Experimental results

I (298.15 K) was studied experimentally, and its heat capacity equals 3.2737 k_B per atom.
As measured, I (275 to 320 K) is found to have a heat capacity of 3.34 k_B per atom.
I (mean over 0-100 C, 273 to 373 K) was studied experimentally, and its heat capacity equals 3.36 k_B per atom.
As measured, I (298 K) is found to have a heat capacity of 3.32 k_B per atom.